First-principles data

compound; space group; case; method; result; observed
anticotunnite Cs2Se; -; evaluated at temperature T = 300 K; r2SCAN+rVV10; "median phonon mean free path for heat conduction 4.5 nm; κ-weighted median phonon speed 1.1 km/s; median lifetime of heat-carrying phonons 4.1 ps"; -
Zn3HgPt4; No. 47; (1 0 0) face; DFT-r2SCAN; surface formation energy 1.0 J m⁻²; -
marcasite-type OsTe2; -; -; DFT-r2SCAN; "electron effective mass along [100] 0.39 m₀; effective electron mass in the c direction 0.39 m₀; electron effective mass along b 0.55 m₀"; -
PuULiS4; No. 74; -; r2SCAN+rVV10; atomic volume 26 Å³/atom; -
In4Te3; No. 58; -; DFT-HSE06; calculated minimum vertical band gap 0.519 eV; band gap 0.48 eV (In4Se3 type, orthorhombic, direct)
P6/mmm YSi2(11-20) on P63/m Ti3Se4(10-10); -; -; r2SCAN+rVV10; "shortest distance across the interface 2.43 Å; work function difference (YSi2 minus Ti3Se4) 0.18 eV"; -
FeI2; C2/m; (001) surface, ending in I over Fe, from the bulk band edges; r2SCAN+U+rVV10; surface EA 4.0 eV; -
Bi4Te3; No. 166; -; r2SCAN+rVV10; Fermi-level DOS including spin-orbit effects 0.07 per eV per atom; -